| crystal | symmetry | case | method | remark | result |
|---|---|---|---|---|---|
| Ti2Se | P6_3/mmc | same cell size and shape as Zr2Se | HSE06 | - | lowest optical phonon at the zone centre (negative if imaginary) 79.62 cm⁻¹ |
| WMo3SSe7 | P3m1 | at 6 GPa | rVV10 | - | lowest optical phonon at the zone centre (negative if imaginary) 25.79 cm⁻¹ |
| W2IrCuAl2 | F222 | - | HSE06 | - | lowest optical phonon at the zone centre (negative if imaginary) 97.45 cm⁻¹ |
| NiPt5Fe2 | I4/mmm | -1.2% biaxial strain in the (001) plane | r²SCAN | - | lowest optical phonon at the zone centre (negative if imaginary) 62.08 cm⁻¹ |
| RbMgN3O6 | R3 | - | GGA-PBEsol | - | lowest optical phonon at the zone centre (negative if imaginary) 76.43 cm⁻¹; mean electronic relative permittivity 2.839; long-wavelength refractive index (mean over directions) 1.685; birefringence (extraordinary less ordinary index) -0.017 |
| Ta6Zn2AlIn3 | I4mm | - | r²SCAN | - | lowest optical phonon at the zone centre (negative if imaginary) 59.77 cm⁻¹ |
| LaScTa2O8 | C2 | -1% equibiaxial strain in (100) | GGA-PBEsol | - | lowest optical phonon at the zone centre (negative if imaginary) 83.92 cm⁻¹; mean electronic relative permittivity 5.135; long-wavelength refractive index (mean over directions) 2.266 |
| Ca2Tl3Al | Cm | - | GGA-PBEsol | - | lowest optical phonon at the zone centre (negative if imaginary) 30.61 cm⁻¹ |
| Mn5Hg | Cmmm | - | GGA-PBEsol | - | lowest optical phonon at the zone centre (negative if imaginary) 117.3 cm⁻¹ |
| MoNiAl2 | Fm-3m | - | LDA | - | lowest optical phonon at the zone centre (negative if imaginary) 189.5 cm⁻¹ |
| In2SnSe | I-42d | - | GGA-PBEsol | - | lowest optical phonon at the zone centre (negative if imaginary) 34.78 cm⁻¹; mean lattice thermal conductivity at 300 K 3.367 W/(m K); lattice thermal conductivity across the c axis at 300 K 3.470 W/(m K); lattice thermal conductivity along the c axis at 300 K 3.162 W/(m K); mean lattice thermal conductivity at 300 K with a single isotope of each element 3.387 W/(m K) |
| ZnCN2 | I-42d | - | GGA-PBEsol | - | lowest optical phonon at the zone centre (negative if imaginary) 56.09 cm⁻¹; mean electronic relative permittivity 3.704; long-wavelength refractive index (mean over directions) 1.925; birefringence (extraordinary less ordinary index) 0.482 |
| FeCoPd5 | R3m | - | PET-OMat-S (machine-learned potential) | - | lowest optical phonon at the zone centre (negative if imaginary) 43.94 cm⁻¹ |
| V2AlC MAX phase | P63/mmc | -1% uniaxial strain along [11-20] | r²SCAN | - | lowest optical phonon at the zone centre (negative if imaginary) 111.7 cm⁻¹ |
| PCl2Br | P1 | - | HSE06+D3(BJ) | - | lowest optical phonon at the zone centre (negative if imaginary) 46.79 cm⁻¹ |
| BiAuOSe | Cmme | same cell size and shape as YAuOSe | MACE-MPA-0 (machine-learned potential) | - | lowest optical phonon at the zone centre (negative if imaginary) 24.78 cm⁻¹ |
| VRh7 | Fm-3m | - | r²SCAN | - | lowest optical phonon at the zone centre (negative if imaginary) 92.71 cm⁻¹ |
| HgZn7S6Te2 | P3m1 | +1% equibiaxial strain in (0001) | r²SCAN | - | lowest optical phonon at the zone centre (negative if imaginary) 21.53 cm⁻¹; mean lattice thermal conductivity at 300 K 3.246 W/(m K); lattice thermal conductivity across the c axis at 300 K 4.036 W/(m K); mean lattice thermal conductivity at 300 K with a single isotope of each element 3.332 W/(m K) |
| NaO2Cl | C2/c | -0.5% uniaxial strain along [001] | r2SCAN+D3(BJ) | - | lowest optical phonon at the zone centre (negative if imaginary) 81.53 cm⁻¹; mean electronic relative permittivity 2.602; long-wavelength refractive index (mean over directions) 1.613 |
| Mo2W2Se7S | Cm | -1% uniaxial strain along [001] | PET-MAD-S 1.6+D3(BJ) (machine-learned potential) | - | lowest optical phonon at the zone centre (negative if imaginary) 19.26 cm⁻¹ |
| AlInSi2S6 | Cm | -1.2% uniaxial strain along [100] | rVV10 | - | lowest optical phonon at the zone centre (negative if imaginary) 54.55 cm⁻¹ |
| KBaP | F-43m | - | HSE06 | - | lowest optical phonon at the zone centre (negative if imaginary) 117.3 cm⁻¹ |
| InB4NAs4 | R3m | +1.2% equibiaxial strain in (10-10) | MACE-MPA-0 (machine-learned potential) | - | lowest optical phonon at the zone centre (negative if imaginary) 46.24 cm⁻¹ |
| Sc5C3N | P63mc | - | GGA-PBEsol | doubtful: differences from other cells or methods may come from unequal k-meshes, smearings or other settings | lowest optical phonon at the zone centre (negative if imaginary) 34.51 cm⁻¹ |
| PtGeS | Pca2_1 | - | GGA-PBEsol | - | lowest optical phonon at the zone centre (negative if imaginary) 107.9 cm⁻¹; mean lattice thermal conductivity at 300 K 26.00 W/(m K); mean lattice thermal conductivity at 300 K with a single isotope of each element 27.03 W/(m K) |
| Zn2SiO4 | I-42m | - | LDA | - | lowest optical phonon at the zone centre (negative if imaginary) 145.6 cm⁻¹ |
| AuGeBi | P3m1 | - | HSE06 | - | lowest optical phonon at the zone centre (negative if imaginary) 82.34 cm⁻¹ |
| Al2B2P3As | P3m1 | shear strain of +4.5% between the [0001] and [11-20] directions | r²SCAN | - | lowest optical phonon at the zone centre (negative if imaginary) 68.80 cm⁻¹ |
| VCoSi | F-43m | +0.8% equibiaxial strain in (001) | LDA | - | lowest optical phonon at the zone centre (negative if imaginary) 305.8 cm⁻¹ |
| AgTl2GaF6 | P-3m1 | - | GGA-PBEsol | - | lowest optical phonon at the zone centre (negative if imaginary) 33.47 cm⁻¹; mean electronic relative permittivity 2.941; long-wavelength refractive index (mean over directions) 1.715; birefringence (extraordinary less ordinary index) -0.043 |
| YNbO4 | Cmc2_1 | - | r²SCAN | - | lowest optical phonon at the zone centre (negative if imaginary) 80.20 cm⁻¹; mean electronic relative permittivity 4.719; long-wavelength refractive index (mean over directions) 2.172 |
| ZnMnSn | P4/nmm | same cell size and shape as MgMnSn | PET-OMat-S (machine-learned potential) | - | lowest optical phonon at the zone centre (negative if imaginary) 65.76 cm⁻¹ |